Computed values

When Bi1 O4 Y1 in P2/c, No. 13 is calculated with G0W0 from r2SCAN (with r2SCAN's spin-orbit coupling added), the calculated minimum direct band gap (G0W0+SOC) is 2.34 eV and the calculated energy of the minimum direct gap above E_g in G₀W₀ with SO coupling is 0.06 eV.
We ran G0W0 from r2SCAN on Ca₃Sc₂Si₃O₁₂ (calcium scandium silicate) in Ia-3d, No. 230 and found that its calculated minimum direct band gap (G0W0+SOC) is 7.40 eV and its calculated energy of the minimum direct gap above E_g in G₀W₀ with SO coupling is 0.00 eV.
When antiperovskite Sr₃SbN in Pm-3m, No. 221 is calculated with G0W0 from r2SCAN (with r2SCAN's spin-orbit coupling added), the calculated minimum direct band gap (G0W0+SOC) is 1.13 eV and the calculated energy of the minimum direct gap above E_g in G₀W₀ with SO coupling is 0.00 eV.
When Ba2 F1 Ge1 O4 Rb1 in I4/mcm, No. 140 is calculated with G0W0 from r2SCAN (with r2SCAN's spin-orbit coupling added), the calculated minimum direct band gap (G0W0+SOC) is 6.93 eV and the calculated energy of the minimum direct gap above E_g in G₀W₀ with SO coupling is 0.36 eV.
When La1 Nb3 O6 in P6₃22, No. 182 is calculated with G0W0 from r2SCAN (with r2SCAN's spin-orbit coupling added), the calculated minimum direct band gap (G0W0+SOC) is 2.19 eV and the calculated energy of the minimum direct gap above E_g in G₀W₀ with SO coupling is 0.00 eV.
When Ca1 O9 Sr2 Ti3 in P4/mmm, No. 123 is calculated with G0W0 from r2SCAN (with r2SCAN's spin-orbit coupling added), the calculated minimum direct band gap (G0W0+SOC) is 4.08 eV and the calculated energy of the minimum direct gap above E_g in G₀W₀ with SO coupling is 0.40 eV.
When Cl9 K1 Nb2 in P6₃/mmc, No. 194 is calculated with G0W0 from r2SCAN (with r2SCAN's spin-orbit coupling added), the calculated minimum direct band gap (G0W0+SOC) is 2.20 eV and the calculated energy of the minimum direct gap above E_g in G₀W₀ with SO coupling is 0.14 eV.
When O1 Pb2 Se1 in P4/nmm, No. 129 is calculated with G0W0 from r2SCAN (with r2SCAN's spin-orbit coupling added), the calculated minimum direct band gap (G0W0+SOC) is 1.36 eV and the calculated energy of the minimum direct gap above E_g in G₀W₀ with SO coupling is 0.00 eV.
When SnTe3O8 in Ia-3 is calculated with G0W0 from r2SCAN (with r2SCAN's spin-orbit coupling added), the calculated minimum direct band gap (G0W0+SOC) is 5.17 eV and the calculated energy of the minimum direct gap above E_g in G₀W₀ with SO coupling is 0.00 eV.